Computed values

formula & symmetry & system & theory & remark & result & experiment \\
\hline
Y2Hf2O5Se2 & I4/mmm & Mg on Y's site & r²SCAN with HSE06 band edges & further charges may be stable & transition level above valence band (0/-1) 0.13 eV; transition level below conduction band (0/-1) 2.97 eV & - \\
Ni₃RuSi₂ & Pmc2₁ & (121) face, no spin & r2SCAN & - & surface energy 2.26 J/m2 & - \\
ZrB & R-3m & (0001) surface & r²SCAN+rVV10 & - & work function 4.79 eV & ZrB (Fm-3m): work function 4.5 eV \\
RhGe & F4̄3m & - & PBEsol & - & density of states within about 0.2 eV of the Fermi level 0.387 states/eV per atom; mean Fermi velocity 8.451 10⁵ m/s; energy relative to the Pnma structure 620.0 meV/atom & - \\
GaAs & - & Agᵢ migration, zinc-blende, q = +1 & RPA+ on HSE06's orbitals & - & migration barrier (in all three dimensions) 0.30 eV & - \\
bulk Janus 3R-MoSeS & - & substitutional N impurity at the Se site (N_Se), in the growth that favours it most & r²SCAN+rVV10 with HSE06 band edges & - & formation energy with Fermi level at valence band top (charge 0) 1.48 eV; formation energy with Fermi level at valence band top (charge -1) 1.56 eV & - \\
Cs₂LiTaO₄ & Cmc2₁ & - & r2SCAN & - & net magnetic moment 0.00 μB/atom & - \\
TlMn₃(BO₃)₄ & C2 & - & r²SCAN+U shifted to the HSE06 gap & - & computed onset above band gap 0.42 eV; onset of direct absorption at 10 per μm 2.89 eV; direct absorption at 589 nm 0.00 per μm; efficiency of an ideal solar cell 0.5 μm thick by direct absorption 11.8 % & - \\